At the r2SCAN+rVV10 level, ordered Hg0.5Cd0.5Te [P-4m2] shows a temperature derivative of thermal pressure in the a direction at 300 K of 0.49 MPa/K, a thermal pressure slope ∂Pth/∂T along b at 300 K of 0.49 MPa/K and a thermal pressure slope ∂Pth/∂T along c at 300 K of 0.52 MPa/K.
According to DFT (r2SCAN), MoRu7 [P-6m2] has a temperature derivative of thermal pressure in the a direction at 300 K of 5.4 MPa/K, a thermal pressure slope ∂Pth/∂T along b at 300 K of 5.4 MPa/K and a thermal pressure slope ∂Pth/∂T along c at 300 K of 7.5 MPa/K.
At the DFT (r2SCAN) level, Ni2MnGa [I4/mmm] shows a temperature derivative of thermal pressure in the a direction at 300 K of 6.0 MPa/K, a thermal pressure slope ∂Pth/∂T along b at 300 K of 6.0 MPa/K and a thermal pressure slope ∂Pth/∂T along c at 300 K of 5.2 MPa/K.